Computed values

Tm2Ag4Zn3 (space group C2/m) by a learned potential, quasi-harmonic to first order, at constant pressure, on a structure that the potential relaxed and DFT didn't -> heat capacity at constant pressure at 300 K by a learned potential 225.0 J/(mol K)
KLaS2 (potassium lanthanum sulfide) (space group Fd-3m) by a learned potential, quasi-harmonic to first order, at constant pressure, on a structure that the potential relaxed and DFT didn't -> heat capacity at constant pressure at 300 K by a learned potential 95.6 J/(mol K)
Na4MnZr2Cl12 (space group Cmmm) by a learned potential, quasi-harmonic to first order, at constant pressure, on a structure that the potential relaxed and DFT didn't -> heat capacity at constant pressure at 300 K by a learned potential 456 J/(mol K)
LuPdBC (space group P4/nmm) by a learned potential, quasi-harmonic to first order, at constant pressure, on a structure that the potential relaxed and DFT didn't -> heat capacity at constant pressure at 300 K by a learned potential 80.8 J/(mol K)
HoMgIn (space group P-62m) by a learned potential, quasi-harmonic to first order, at constant pressure, on a structure that the potential relaxed and DFT didn't -> heat capacity at constant pressure at 300 K by a learned potential 72.9 J/(mol K)
TaN (space group P-62m) by a learned potential, quasi-harmonic to first order, at constant pressure, on a structure that the potential relaxed and DFT didn't -> heat capacity at constant pressure at 300 K by a learned potential 36.0 J/(mol K); vs lab value: heat capacity = 41 J/(mol K) (ε, hexagonal)
Sr4LaRh6P6 (space group Im-3m) by a learned potential, quasi-harmonic to first order, at constant pressure, on a structure that the potential relaxed and DFT didn't -> heat capacity at constant pressure at 300 K by a learned potential 401 J/(mol K)
Ni3Si7P10 (space group Pmm2) by a learned potential, quasi-harmonic to first order, at constant pressure, on a structure that the potential relaxed and DFT didn't -> heat capacity at constant pressure at 300 K by a learned potential 406 J/(mol K)